Computed values

| Formula | Symmetry | Method | Result |
|---|---|---|---|
| CaPb2 | Pnma | HSE06 | cell volume V 750.5 Å³; number of formula units Z 8 |
| Ta8Al | I4/mmm | HSE06 | cell volume V 322.0 Å³; number of atoms in the cell 18; volume per atom 17.89 Å³ |
| barium manganate(V) | R-3m | r2SCAN+U | cell volume V (hexagonal axes) 607.2 Å³; number of formula units Z 3 |
| Ti4Si3Ge | P2/m | PBE | cell volume V (8 atoms) 120.8 Å³ |
| Ca4N2ClF | R-3m | r2SCAN | cell volume V (hexagonal axes, Z = 3) 409.7 Å³ |
| LiAg3Pb4Te4F4 | I-42m | HSE06 | cell volume V (32 atoms) 722.6 Å³; volume per atom 22.58 Å³ |
| Ni2SnPbO6 | R3 | optPBE-vdW | cell volume V (hexagonal axes, Z = 3) 359.4 Å³ |
| AgSbSn | Amm2 | r2SCAN+SOC | cell volume V (6 atoms) 146.5 Å³ |
| magnesium | P4_132 | r2SCAN+rVV10 | cell volume V (20 atoms) 458.0 Å³ |
| CdZn2STe2 | C222 | LDA | cell volume V (12 atoms) 283.1 Å³ |
| Ni2BiS | Pmma | r2SCAN | cell volume V (8 atoms) 146.3 Å³ |
| Ga2AlN3 | Immm | LDA | cell volume V 106.1 Å³; number of atoms in the cell 12 |